We ran hybrid DFT (HSE06) on Fe2P2Y (I4/mmm) (using the YRu2P2 cell parameters) and found that its density of states within about 0.2 eV of the Fermi level is 0.244 states/eV per atom.